With r2SCAN+rVV10, we obtain for P63/mmc Ti(10-11) on P-4m2 AlInP2(100) [zincblende (110)] (remark: this method failed a lab check: work of separation) a work of separation of 2.82 J/m².
Calculations on F-43m ZnS(110) on I-42d ZnGeP2(110) with r2SCAN+rVV10 yield a work of separation of 1.56 J/m², a shortest distance across of 2.30 Å and an interface dipole of -0.16 eV.
Calculations on the orthorhombic barium titanate (010)/germanium selenide (001) interface with r2SCAN+rVV10 yield a work of separation of 0.70 J/m², a shortest distance across of 1.84 Å and an interface dipole of -0.28 eV.
With r2SCAN+rVV10, we obtain for the bismuth oxyselenide (103)/cubic zinc sulfide (110) interface a work of separation of 0.613 J/m², a shortest distance across of 1.97 Å and an interface dipole of -0.701 eV.
Calculations on the strontium hafnate (010)/tetragonal lead titanate (100) interface with r2SCAN+rVV10 yield a work of separation of 3.05 J/m², a shortest distance across of 1.92 Å and an interface dipole of -2.32 eV.
Calculations on I41/amd CaCrO4(100) on P-3m1 CaZn2P2(0001) with r2SCAN+rVV10 yield a work of separation of 0.53 J/m², a shortest distance across of 2.04 Å and an interface dipole of 0.63 eV.
Calculations on the PtCoO2(0001)/rhombohedral gallium oxide (0001) interface with r2SCAN+rVV10 (remark: this method failed a lab check: work of separation) yield a work of separation of 3.01 J/m².
Calculations on the AlInAs2(001) [zincblende (100)]/monoclinic alumina(100) interface with r2SCAN+rVV10 yield a work of separation of 0.50 J/m², a shortest distance across of 2.41 Å and an interface dipole of 0.55 eV.
With r2SCAN+rVV10, we obtain for the Li2AgSb(110)/zinc selenide (110) interface a work of separation of 0.49 J/m², a shortest distance across of 2.49 Å and an interface dipole of -0.40 eV.
Calculations on the hexagonal molybdenum ditelluride (0001)/indium antimonide (111)A interface with r2SCAN+rVV10 yield a work of separation of 0.33 J/m² and a shortest distance across of 3.54 Å.
With r2SCAN+rVV10, we obtain for P21/c XeF4(10-2) on Pbam PbZrO3(100) a work of separation of 1.20 J/m², a shortest distance across of 1.96 Å and an interface dipole of 1.42 eV.
With r2SCAN+rVV10, we obtain for the SrSn(010)/pentatantalum trisilicide (110) interface a work of separation of 1.81 J/m², a shortest distance across of 2.78 Å and a contact potential of -2.04 eV.